DFT results

crystal, space group, theory, E_hull [meV per atom], energy of cohesion [eV per atom], electronic density of states at the Fermi level N(EF) [per eV per atom], γ_bare [mJ/(mol K²)], calculated density [g/cm³]
K3Ag2PdCl9, P-3m1, r2SCAN+rVV10, 6, 3.05, 0.16, 5.9, 3.37